We ran DFT (r2SCAN) on Sc2HfC2I (space group P63/mmc) and found that its volume of the unit cell is 197.6 Å³, its number of atoms in the cell is 12 and its volume per atom is 16.47 Å³.
When Nb2MoO6 (space group P2/c, no. 13) is calculated with DFT (r2SCAN), the volume of the unit cell is 202.7 Å³, the number of atoms in the cell is 18 and the volume per atom is 11.26 Å³.
When PI5 (space group P4/nmm, no. 129) is calculated with BEEF-vdW (remark: doubtful: it relaxed to a cell whose proportions differ from the given one's by over 8%), the volume of the unit cell is 561.9 Å³ and the number of atoms in the cell is 12.
When paraguanajuatite (Bi2Se3) is calculated with PBE+D3(BJ), the volume of the unit cell (hexagonal axes, Z = 3) is 421.4 Å³ and the volume per atom is 28.09 Å³.
When MgBiS2Br (space group C2/m) is calculated with MS-B86bl, the volume of the unit cell is 499.1 Å³, the number of atoms in the cell is 20 and the volume per atom is 24.96 Å³.
When TiGe2 (space group P2_1/m, no. 11) is calculated with SG4, the volume of the unit cell (Z = 2) is 93.81 Å³.
We ran DFT (LDA) on NaAuTe (space group P6_3/mmc, no. 194) and found that its volume of the unit cell (6 atoms) is 148.3 Å³.
When MgRuGa (space group I4mm, no. 107) is calculated with DFT (r2SCAN), the volume of the unit cell is 91.92 Å³, the number of atoms in the cell is 6 and the volume per atom is 15.32 Å³.
We ran PET-OMat-S (machine-learned potential) on Nb2Co4AlGa (space group I-4m2, no. 119) and found that its volume of the unit cell is 420.7 Å³ and its number of formula units Z is 4.
When Cu2Nb3O10 (space group Pbcn, no. 60) is calculated with DFT (r2SCAN), the volume of the unit cell (Z = 4) is 658.2 Å³ and the volume per atom is 10.97 Å³.
When Ba2PbAs2O8 (space group P1, no. 1) is calculated with DFT (PBEsol), the volume of the unit cell is 201.7 Å³ and the number of atoms in the cell is 13.
When CsSe3 (space group P-1, no. 2) is calculated with DFT (r2SCAN), the volume of the unit cell (16 atoms) is 583.4 Å³.
We ran DFT (PBEsol) on VNbRh6 (space group P4/mmm, no. 123) and found that its volume of the unit cell is 109.9 Å³ and its number of atoms in the cell is 8.
When Hg3SeTe2 (space group P3m1, no. 156) is calculated with PET-OMAD-S+D3(BJ) (machine-learned potential), the volume of the unit cell is 377.6 Å³, the number of atoms in the cell is 12 and the volume per atom is 31.47 Å³.
When RbI (space group P6_3/mmc, no. 194) is calculated with DFT (PBEsol), the volume of the unit cell is 194.6 Å³ and the number of formula units Z is 2.
We ran DFT (r2SCAN) on TbOsB4 (space group Pbam) and found that its volume of the unit cell (Z = 4) is 246.0 Å³.